Computed values

We ran r2SCAN on SrPtBe (space group P213) and found that its ρ_calc is 7.69 g/cm³, its E_compound − E_competing phases is 77 meV/atom, its cohesive energy of the solid is 4.40 eV atom⁻¹ and its Fermi-level density of states is 0.49 per eV per atom.
We ran r2SCAN on VWSi4 (space group P6422) and found that its ρ_calc is 7.41 g/cm³, its E_compound − E_competing phases is 20 meV/atom, its cohesive energy of the solid is 5.59 eV atom⁻¹ and its Fermi-level density of states is 0.31 per eV per atom.
We ran r2SCAN+U on Mg2CoMnO4 (space group P2) and found that its ρ_calc is 4.79 g/cm³ and its E_compound − E_competing phases is 19 meV/atom.
When Pb3BPO3 (space group P63/mmc) is calculated with PBEsol, the ρ_calc is 8.297 g/cm³, the average nearest-neighbor distance ⟨dNN⟩ is 2.033 Å, the unit-cell edge length a is 5.254 Å, the lattice parameter c is 11.91 Å and the average distance from the Pb site to its first coordination shell is 2.594 Å.
We ran r2SCAN+rVV10 on anti-Ruddlesden-Popper Ca4Sb2O (space group I4/mmm) and found that its ρ_calc is 3.95 g/cm³ and its cohesive energy of the solid is 4.35 eV atom⁻¹.
When Bi2Sb2Te3 (space group R-3m) is calculated with rev-vdW-DF2, the ρ_calc is 7.41 g/cm³ and the Fermi-level density of states is 0.02 per eV per atom.
When AgAl3 (space group P4/mmm) is calculated with PBEsol, the ρ_calc is 4.823 g/cm³, the average nearest-neighbor distance ⟨dNN⟩ is 2.818 Å, the unit-cell edge length a is 2.857 Å, the lattice parameter c is 7.963 Å and the mean Ag-site bond distance (CN = 12) is 2.822 Å.
We ran r2SCAN+rVV10 on K2ZnH4 (space group P21/m) and found that its ρ_calc is 2.05 g/cm³, its E_compound − E_competing phases is 29 meV/atom and its cohesive energy of the solid is 2.14 eV atom⁻¹.
We ran r2SCAN on CaLa2O4 (space group Fd-3m) and found that its ρ_calc is 4.86 g/cm³, its E_compound − E_competing phases is 158 meV/atom and its cohesive energy of the solid is 6.44 eV atom⁻¹.
We ran r2SCAN on BaAlO(BO3) (space group Pnma) and found that its ρ_calc is 4.78 g/cm³, its E_compound − E_competing phases is 60 meV/atom and its cohesive energy of the solid is 6.37 eV atom⁻¹.
When beta-HgS (space group F-43m) is calculated with r2SCAN, the ρ_calc is 7.42 g/cm³, the E_compound − E_competing phases is 31 meV/atom and the cohesive energy of the solid is 1.92 eV atom⁻¹. Experimentally, it has a density of 7.7 g/cm³ (metacinnabar (α', cubic)) and a cohesive energy of 95 kcal/mol, or 2.06 eV per atom (four-coordinate structure).
When Li4Pt3O8 (space group R-3m) is calculated with r2SCAN, the ρ_calc is 7.76 g/cm³, the E_compound − E_competing phases is 40 meV/atom and the cohesive energy of the solid is 4.36 eV atom⁻¹.
We ran r2SCAN on CsLaZnTe3 (space group Cmcm) and found that its ρ_calc is 5.01 g/cm³, its E_compound − E_competing phases is -5 meV/atom and its cohesive energy of the solid is 3.52 eV atom⁻¹. In experiments on CsLaZnTe3 (Cmcm), the density is 5.248 g/cm³ (orthorhombic, 153 K, calculated from X-ray cell).
We ran HSE06 on K4MnPd3F12 (space group P-1) and found that its ρ_calc is 4.08 g/cm³.
When ordered Na0.5Li0.5TaO3 (space group P-31m) is calculated with r2SCAN, the ρ_calc is 6.24 g/cm³, the E_compound − E_competing phases is 109 meV/atom and the cohesive energy of the solid is 6.37 eV atom⁻¹.
We ran r2SCAN on Pd4ZnAl3 (space group R-3m) and found that its ρ_calc is 8.40 g/cm³, its E_compound − E_competing phases is 21 meV/atom, its cohesive energy of the solid is 4.40 eV atom⁻¹ and its Fermi-level density of states is 0.33 per eV per atom.
We ran PBE on Na3O(NO2) (space group Amm2) and found that its ρ_calc is 2.12 g/cm³, its E_compound − E_competing phases is 52 meV/atom and its cohesive energy of the solid is 3.53 eV atom⁻¹. Experiment gives Na3O(NO2) (anti-perovskite type, Pm-3m) a density of 2.2 g/cm³ (measured density).
We ran r2SCAN on LiNi6Si4 (space group P-6m2) and found that its ρ_calc is 5.99 g/cm³, its E_compound − E_competing phases is 3 meV/atom, its cohesive energy of the solid is 4.87 eV atom⁻¹ and its Fermi-level density of states is 0.31 per eV per atom.
When CsPbF3 (space group Ima2) is calculated with PBEsol, the ρ_calc is 6.02 g/cm³. In experiments on CsPbF3 (Pm-3m), the density is 6 g/cm³.
When PbSnO3 (space group R-3) is calculated with r2SCAN+rVV10, the ρ_calc is 7.58 g/cm³, the E_compound − E_competing phases is 31 meV/atom and the cohesive energy of the solid is 4.69 eV atom⁻¹. Measurements on PbSnO3 (phase not stated) find a density of 8.1 g/cm³.
When Cs5Al2F11 (space group P4mm) is calculated with r2SCAN, the ρ_calc is 4.43 g/cm³, the E_compound − E_competing phases is 73 meV/atom and the cohesive energy of the solid is 4.51 eV atom⁻¹.
When Mn6Fe6Si5 (space group I4/mmm) is calculated with PBE, the ρ_calc is 6.55 g/cm³, the E_compound − E_competing phases is 357 meV/atom, the cohesive energy of the solid is 4.47 eV atom⁻¹ and the Fermi-level density of states is 0.66 per eV per atom.
We ran r2SCAN on L12 TiPt3 (space group Pm-3m) and found that its ρ_calc is 17.44 g/cm³, its E_compound − E_competing phases is -62 meV/atom, its cohesive energy of the solid is 6.33 eV atom⁻¹ and its Fermi-level density of states is 0.25 per eV per atom.
When SrCuF5 (space group C2/c) is calculated with r2SCAN, the ρ_calc is 3.83 g/cm³ and the cohesive energy of the solid is 4.20 eV atom⁻¹.
We ran r2SCAN on Ni2ZrSi (space group P63/mmc) and found that its ρ_calc is 7.16 g/cm³, its E_compound − E_competing phases is 44 meV/atom, its cohesive energy of the solid is 5.68 eV atom⁻¹ and its Fermi-level density of states is 0.63 per eV per atom.
We ran r2SCAN+rVV10 on ZnBeVN3 (space group Cc) and found that its ρ_calc is 4.68 g/cm³, its E_compound − E_competing phases is 31 meV/atom and its cohesive energy of the solid is 5.03 eV atom⁻¹.
We ran r2SCAN+rVV10 on ordered K0.5Li0.5LuTe2 (space group R-3m) and found that its ρ_calc is 6.17 g/cm³ and its cohesive energy of the solid is 4.23 eV atom⁻¹.
We ran r2SCAN on K2MoO4 (space group C2/m) and found that its ρ_calc is 3.12 g/cm³, its E_compound − E_competing phases is -135 meV/atom and its cohesive energy of the solid is 4.95 eV atom⁻¹. Measurements on K2MoO4 (C2/m) find a density of 3.105 g/cm³ (monoclinic, X-ray powder diffraction).
We ran r2SCAN on Ba2Al3Si (space group Pmm2) and found that its ρ_calc is 3.56 g/cm³, its E_compound − E_competing phases is 15 meV/atom, its cohesive energy of the solid is 3.62 eV atom⁻¹ and its Fermi-level density of states is 0.52 per eV per atom.
When MgMn2Bi2 (space group P42/nnm) is calculated with r2SCAN+rVV10, the ρ_calc is 6.51 g/cm³, the E_compound − E_competing phases is 224 meV/atom, the cohesive energy of the solid is 2.67 eV atom⁻¹ and the Fermi-level density of states is 0.07 per eV per atom.
When Rb2AgNbS4 (space group Fddd) is calculated with r2SCAN, the ρ_calc is 3.44 g/cm³ and the cohesive energy of the solid is 4.03 eV atom⁻¹.
When PbSe (space group I4/mcm) is calculated with PBE, the ρ_calc is 8.50 g/cm³, the E_compound − E_competing phases is 206 meV/atom, the cohesive energy of the solid is 3.14 eV atom⁻¹ and the Fermi-level density of states is 0.15 per eV per atom. Experimentally, PbSe (Fm-3m) has a cohesive energy of 523 kJ/mol, or 2.71 eV per atom (heats of formation). Experimentally, PbSe (clausthalite, Fm-3m) has a density of 8.284 g/cm³ (single crystal).